Calculated properties

At the PBEsol level, CaSnPb3S5 [#44] shows a cell volume (Z = 2) of 496.0 Å³.

At the r²SCAN level, CaSnO3 (calcium stannate) [#74] shows a cell volume (20 atoms) of 250.4 Å³.

According to PET-OMat-S (machine-learned potential), Pt3Zn3Sn2 [P-6m2] has a cell volume of 138.4 Å³ and a number of atoms in the cell of 8.

At the PET-OMat-S (machine-learned potential) level, Bi2Te2Se [#11] shows a cell volume (Z = 2) of 342.2 Å³.

According to SevenNet-l3i5+D3(BJ) (machine-learned potential), ZnHfO3 [#12] has a cell volume (Z = 4) of 249.1 Å³.

According to r²SCAN, HAsO2 (metaarsenous acid) [#7] has a cell volume of 107.8 Å³ and a number of formula units Z of 2.

At the r²SCAN level, Mg2Rh [#139] shows a cell volume of 101.3 Å³ and a number of formula units Z of 2.

According to r²SCAN+rVV10, Tl2InNpI6 [#146] has a cell volume (hexagonal axes) of 1374 Å³, a number of atoms in the cell of 30 and a volume per atom of 45.79 Å³.